First-principles data

GaInSSe (No. 156) by PBE+D3(BJ) -> volume of the unit cell 201.8 Å³, number of formula units Z 2, volume per atom 25.22 Å³
Co1 Cu1 Mn2 O6 (R3) by r²SCAN+U -> unit cell volume (hexagonal axes) 289.2 Å³, number of formula units Z 3